Calculated properties

tetragonal LuCoIrGe2 in I-4m2, tetragonal, (001) plane strained biaxially by -0.75%; HSE; lowest zone-center optical phonon frequency (negative if imaginary) 98.32 1/cm
rhombohedral La2AsTe in R-3m, rhombohedral; SevenNet-l3i5 (machine-learned potential); lowest zone-center optical phonon frequency (negative if imaginary) 79.33 1/cm
δ′-Ti2N in I41/amd, -1% biaxial strain in the (001) plane; GGA-PBEsol; lowest zone-center optical phonon frequency (negative if imaginary) 221.3 1/cm
triclinic CdHgC4N4Se3S in P1, triclinic; r²SCAN; lowest zone-center optical phonon frequency (negative if imaginary) 33.53 1/cm
trigonal GeZr2S3Se3 in P3m1, trigonal; rVV10; lowest zone-center optical phonon frequency (negative if imaginary) 21.33 1/cm
orthorhombic Ga6AsSb5 in Pmm2, orthorhombic; PET-MAD-S 1.6 (machine-learned potential); lowest zone-center optical phonon frequency (negative if imaginary) 44.74 1/cm; κl,avg (300 K) 20.71 W m-1 K-1; direction-averaged lattice contribution to the thermal conductivity at room temperature with every element isotopically pure 21.03 W m-1 K-1
tetragonal CaCu2P2 in I4/mmm, tetragonal; HSE; lowest zone-center optical phonon frequency (negative if imaginary) -89.63 1/cm
SnGe2Si5 in I-42m; GGA-PBEsol; lowest zone-center optical phonon frequency (negative if imaginary) 85.40 1/cm
rhombohedral HgS in R3m, rhombohedral; PET-MAD-S 1.6 (machine-learned potential); lowest zone-center optical phonon frequency (negative if imaginary) 19.28 1/cm
trigonal HfMo2O8 in P-3m1, trigonal; HSE06+D3; lowest zone-center optical phonon frequency (negative if imaginary) 44.06 1/cm
cubic Cr2Ni in Fd-3m, cubic; PET-OMat-S (machine-learned potential); lowest zone-center optical phonon frequency (negative if imaginary) 116.1 1/cm
K2LiOCl in P4/mmm; PET-MAD-S 1.6 (machine-learned potential); lowest zone-center optical phonon frequency (negative if imaginary) 65.22 1/cm; κl,avg (300 K) 4.224 W m-1 K-1; κL perpendicular to c at room temperature 1.857 W m-1 K-1; κL along the c axis at room temperature 8.957 W m-1 K-1; direction-averaged lattice contribution to the thermal conductivity at room temperature with every element isotopically pure 4.346 W m-1 K-1